Computed values

1. C4H8Cl4O2Re [C2/c]: r²SCAN+rVV10 average QTAIM charge of Re 2.38 e, average QTAIM charge of H 0.05 e, average QTAIM charge of C 0.20 e, average QTAIM charge of O -0.89 e, average QTAIM charge of Cl -0.45 e
2. Y4Pt3Ag [Pm]: r²SCAN average QTAIM charge of Y 1.71 e, average QTAIM charge of Pt -1.90 e, average QTAIM charge of Ag -1.14 e
3. NiCr3O6 [R3]: r²SCAN+U average QTAIM charge of Ni 1.35 e, average QTAIM charge of Cr 1.94 e, average QTAIM charge of O -1.19 e
4. Ba2ScPt4Sn3 [P-4m2]: r²SCAN average QTAIM charge of Ba 1.28 e, average QTAIM charge of Sc 1.56 e, average QTAIM charge of Pt -1.34 e, average QTAIM charge of Sn 0.41 e
5. K3La3CeS8 [R-3m]: r²SCAN+rVV10 average QTAIM charge of K 0.82 e, average QTAIM charge of La 1.93 e, average QTAIM charge of Ce 1.97 e, average QTAIM charge of S -1.28 e
6. Ca6In5N [R-3c]: r²SCAN average QTAIM charge of Ca 1.35 e, average QTAIM charge of In -1.20 e, average QTAIM charge of N -2.10 e
7. Zr2CoCuZn [P21/m]: r²SCAN average QTAIM charge of Zr 1.35 e, average QTAIM charge of Co -1.20 e, average QTAIM charge of Cu -1.15 e, average QTAIM charge of Zn -0.34 e
8. La2CuZnAs2O2 [P-4m2]: r²SCAN average QTAIM charge of La 2.01 e, average QTAIM charge of Cu 0.19 e, average QTAIM charge of Zn 0.52 e, average QTAIM charge of As -1.02 e, average QTAIM charge of O -1.34 e
9. cubic Rb2MnF6: r²SCAN+U average QTAIM charge of Rb 0.93 e, average QTAIM charge of Mn 2.25 e, average QTAIM charge of F -0.68 e
10. ScPtGaAl [Cmc2_1]: r²SCAN average QTAIM charge of Sc 1.60 e, average QTAIM charge of Pt -2.84 e, average QTAIM charge of Ga -0.31 e, average QTAIM charge of Al 1.55 e
11. Sr2AgCl6 [P2_1/c]: r²SCAN+rVV10 average QTAIM charge of Ag 0.80 e, average QTAIM charge of Sr 1.65 e, average QTAIM charge of Cl -0.68 e
12. SrMg3Au2 [P6/mmm]: r²SCAN average QTAIM charge of Sr 1.38 e, average QTAIM charge of Mg 1.30 e, average QTAIM charge of Au -2.64 e
13. Pt5TlP [P4/mmm]: r²SCAN average QTAIM charge of Pt -0.21 e, average QTAIM charge of Tl 0.72 e, average QTAIM charge of P 0.36 e
14. ZnNiSiO4 [Cmcm]: r²SCAN+U average QTAIM charge of Zn 1.34 e, average QTAIM charge of Ni 1.40 e, average QTAIM charge of Si 3.30 e, average QTAIM charge of O -1.51 e
15. cubic perovskite RbCaH3: r²SCAN average QTAIM charge of Rb 0.79 e, average QTAIM charge of Ca 1.51 e, average QTAIM charge of H -0.77 e
16. MnAu2Zn5 [I4/mmm]: r²SCAN average QTAIM charge of Mn 0.45 e, average QTAIM charge of Au -0.53 e, average QTAIM charge of Zn 0.12 e
17. CoMnSeO6 [C2/c]: r²SCAN+U average QTAIM charge of Co 1.55 e, average QTAIM charge of Mn 1.92 e, average QTAIM charge of Se 2.90 e, average QTAIM charge of O -1.06 e
18. K3CuPd2F9 [C2/m]: r²SCAN+U average QTAIM charge of K 0.91 e, average QTAIM charge of Cu 1.43 e, average QTAIM charge of Pd 1.29 e, average QTAIM charge of F -0.75 e
19. InGa2As3 [Cc]: r²SCAN+rVV10 average QTAIM charge of In 0.82 e, average QTAIM charge of Ga 0.77 e, average QTAIM charge of As -0.79 e
20. K2BaThSe4 [P2/m]: r²SCAN+rVV10 average QTAIM charge of K 0.81 e, average QTAIM charge of Ba 1.42 e, average QTAIM charge of Th 2.25 e, average QTAIM charge of Se -1.32 e
21. Ca2Mg2Pd15 [R-3m]: r²SCAN average QTAIM charge of Ca 1.47 e, average QTAIM charge of Mg 1.60 e, average QTAIM charge of Pd -0.41 e
22. Y2PtSi [Amm2]: r²SCAN average QTAIM charge of Y 1.69 e, average QTAIM charge of Pt -2.03 e, average QTAIM charge of Si -1.36 e
23. Sc8C3Se2 [C2/m]: r²SCAN average QTAIM charge of Sc 1.40 e, average QTAIM charge of C -2.45 e, average QTAIM charge of Se -1.62 e
24. K2MoAs2O9 [P2_1/c]: r²SCAN average QTAIM charge of K 0.90 e, average QTAIM charge of Mo 2.83 e, average QTAIM charge of As 2.80 e, average QTAIM charge of O -1.14 e
25. C16H18Cu3N2O18P4 [P-1]: r²SCAN+rVV10 average QTAIM charge of N -1.36 e, average QTAIM charge of H 0.28 e, average QTAIM charge of Cu 1.27 e, average QTAIM charge of C 0.27 e, average QTAIM charge of P 3.62 e, average QTAIM charge of O -1.39 e
26. Ba2GaGeN [P21/m]: r²SCAN+rVV10 average QTAIM charge of Ba 1.31 e, average QTAIM charge of Ga 0.32 e, average QTAIM charge of Ge -1.24 e, average QTAIM charge of N -1.71 e
27. Sr5P3 [C2/m]: r²SCAN+rVV10 average QTAIM charge of Sr 1.26 e, average QTAIM charge of P -2.10 e
28. Pt6InAs [P4/mmm]: r²SCAN average QTAIM charge of Pt -0.28 e, average QTAIM charge of In 1.14 e, average QTAIM charge of As 0.53 e
29. MgFeO3 [R-3]: r²SCAN+U average QTAIM charge of Mg 1.76 e, average QTAIM charge of Fe 1.97 e, average QTAIM charge of O -1.24 e
30. C13H16N2O3 [P-1]: r²SCAN+rVV10 average QTAIM charge of C 0.22 e, average QTAIM charge of H 0.21 e, average QTAIM charge of O -1.25 e, average QTAIM charge of N -1.30 e
31. Nb2CrRh9 [P4/mmm]: r²SCAN average QTAIM charge of Nb 1.50 e, average QTAIM charge of Cr 1.02 e, average QTAIM charge of Rh -0.45 e
32. Ca2Pd5Al2Sn [P4/mbm]: r²SCAN average QTAIM charge of Ca 1.39 e, average QTAIM charge of Pd -1.28 e, average QTAIM charge of Al 1.64 e, average QTAIM charge of Sn 0.34 e